First-principles data

DFT (PBEsol) gives lithium zinc phosphide in F-43m, no. 216 (under uniaxial strain of -0.75% in the [111] direction) a calculated band gap of 1.11 eV. When unstrained LiZnP (half-Heusler, F-43m) is measured, the band gap is 2.04 eV.